DFT results

r2SCAN+rVV10 gives TaB₂(0001) [P6/mmm] grown on LaRh₂(111) [Fd-3m] a work of separation W_sep of 4.14 J m⁻², a shortest interatomic distance across the interface of 2.24 angstrom and a contact potential difference (CPD) of 3.25 eV.
r²SCAN predicts that cubic thulium lead boride Tm₃PbB in Pm-3m has a total magnetic moment per atom of 1.10 μB per atom.
r2SCAN, for the best-conducting or the mean polarisation predicts that rhombohedral Na-Zn-Al compound Na₂Zn₉Al₈ in R-3m (remark: above a zero of ε1 at 0.78 eV that is too damped to count) has a lowest plasmon energy (best-conducting or mean polarization) of 13.40 eV.
GGA-PBEsol predicts that Al3P2As in P3m1 (at 3 GPa) has a lowest optical-branch frequency at the BZ center (negative for an imaginary mode) of 70.89 1/cm, a κl,avg (300 K) of 44.82 W/(m·K), a phonon thermal conductivity perpendicular to the c-axis at 300 K of 50.18 W/(m·K), a lattice thermal conductivity κL along c at 300 K of 34.10 W/(m·K) and an average lattice thermal conductivity of the isotopically pure crystal at 300 K of 44.82 W/(m·K).
r²SCAN gives tetragonal Ba-Pt-Ga compound Ba₂PtGa₇ in P-4m2 a heat of formation of -0.57 eV/atom.
r²SCAN gives tetragonal Li-Nb-Rh-Bi compound LiNb₃Rh₄Bi₄ in I-42m a heat of formation of -0.40 eV/atom.
HSE06 + SOC gives AgGeSiP3 in Cm an intrinsic Seebeck coefficient at 300 K of -177 μV/K, an intrinsic Seebeck coefficient at 600 K of -106 μV/K and an intrinsic Seebeck coefficient at 900 K of -91 μV/K.
r²SCAN gives monoclinic Mg-Ir compound Mg₁₃Ir in C2/m an absorptive part of the interband relative permittivity at 0.5 eV of 86, an absorptive part of the interband relative permittivity at 0.75 eV of 73, an absorptive part of the interband relative permittivity at 1 eV of 74, an absorptive part of the interband relative permittivity at 1.25 eV of 58, an absorptive part of the interband relative permittivity at 1.5 eV of 39 and an absorptive part of the interband relative permittivity at 2 eV of 21.
r²SCAN gives Cu5Ge in R32 (+1.6% biaxial strain in the (0001) plane) a lowest optical-branch frequency at the BZ center (negative for an imaginary mode) of 108.6 1/cm.
r2SCAN0 predicts that hexagonal Ca₅(PO₄)₃F in P6₃/m has a heat of formation of -3.32 eV/atom. When Ca5(PO4)3F (P63/m) is measured, the formation enthalpy is -13744 kJ/mol for Ca10(PO4)6F2, or -3.3916 eV/atom (fluoroapatite, single crystal, 298 K).
r2SCAN with HSE06 band edges gives a Ta₃Sn/α-Ga₂O₃(11-20) Schottky junction (remark: this method failed its lab check) an n-type Schottky barrier height of 0.36 eV and a p-type Schottky barrier height of 4.27 eV.
HSE predicts that N on O's site in ZnAlON in Pmc21 has a (0/-) CTL above the VBM of 0.88 eV and a (0/-) CTL below the CBM of 2.57 eV.
r²SCAN gives cubic Y-Mg-Al compound YMg₁₆Al₁₂ in I-43m a real part of the dielectric function at 633 nm of -34 and an imaginary dielectric function ε2(633 nm) of 29.
r2SCAN+rVV10 predicts that V3MoS8 in Cm (at 300 K) has an upper cut-off frequency enclosing 50% of the integrated spectral thermal conductivity κ(ω) for 100 nm grains of 123 1/cm and an upper cut-off frequency enclosing 90% of the integrated spectral thermal conductivity κ(ω) for 100 nm grains of 225 1/cm.
HSE06 + SOC gives holes in lautite (CuAsS) in Pnma a peak τ-scaled power factor σS²/τ at 300 K of 9.3 ×10¹⁰ W/(m K² s), a peak τ-scaled power factor σS²/τ at 600 K of 29 ×10¹⁰ W/(m K² s) and a peak τ-scaled power factor σS²/τ at 900 K of 52 ×10¹⁰ W/(m K² s).
r2SCAN+rVV10 shifted to the HSE06 gap predicts that monoclinic rubidium lead yttrium oxide RbPbYO₃ in P2₁/m has a static index of refraction (electronic only) of 2.04, a high-frequency dielectric constant of 4.14, a n(589 nm) of 2.10, an optical birefringence (λ → ∞) of 0.103, a birefringence at 589 nm of 0.114 and an Abbe number Vd of 22.
r²SCAN predicts that tetragonal La-Cu-In compound La₂Cu₂In in P4/mbm has an In 5s PDOS per atom integrated over occupied states of 1.2, an indium 5s band centre (filled states only, Fermi level at zero) of -5.36 eV, an In 5p PDOS per atom integrated over occupied states of 2.2 and an indium 5p band centre (filled states only, Fermi level at zero) of -1.59 eV.
r²SCAN gives monoclinic Sr-Zn-Ga compound Sr₃Zn₂Ga₄ in C2/m a modulus of rigidity of 20.0 GPa, an E of 51.6 GPa, a Poisson's ratio ν of 0.29, a mass density of 4.86 g/cc, a bulk modulus under hydrostatic loading of 35.7 GPa and a universal anisotropy of 5.1.
r²SCAN gives the N_O defect in tetragonal Sr₂CoO₂Br₂ in I4/mmm (1 in every 10 substituted) a DOS within ~0.4 eV of EF of 0.062 states/eV per atom, a spin polarisation in the vicinity of the Fermi level of -19.19 %, a total magnetization of the cell of 14 μB and a largest local spin magnetic moment μ_spin of 2.486 μB.
r2SCAN+U gives DyMn2O5 in Pbam a B/G of 1.95, a longitudinal sound velocity vL of 6.71 km s⁻¹, a sound velocity vT (shear mode) of 3.70 km s⁻¹, an average sound velocity of 4.13 km s⁻¹, a Debye temperature of 554 K and a minimal lattice thermal conductivity (k_min) of 1.6 W/(m·K).
GGA-PBEsol predicts that ThScSn in I4/mmm has a modulus of rigidity of 34 GPa and an E of 90 GPa.
r²SCAN gives rhombohedral thallium silver aluminum fluoride TlAg₂AlF₆ in R-3 an Al 3p PDOS per atom integrated over occupied states of 0.5, a mean energy of the filled aluminum 3p states measured from the valence band edge of -4.57 eV, a F 2p PDOS per atom integrated over occupied states of 5.7 and a mean energy of the filled fluorine 2p states measured from the valence band edge of -3.49 eV.
r2SCAN+rVV10 predicts that monoclinic scandium tin oxide Sc₂Sn₂O₅ in P2₁/c has a heat of formation of -2.75 eV/atom.
r2SCAN+U predicts that rhombohedral cesium scandium vanadium fluoride Cs₂ScV₃F₁₂ in R-3m has an absolute value of the nuclear quadrupole coupling constant of scandium of 4.44 MHz, a highest zero-field quadrupole resonance frequency of the Sc nuclei of 0.951 MHz, a principal component of the electric field gradient at the vanadium site of -1.34 ×10²¹ V/m², a η of the EFG at V of 0.96, an absolute value of the nuclear quadrupole coupling constant of vanadium of 1.68 MHz and a highest zero-field quadrupole resonance frequency of the V nuclei of 0.325 MHz.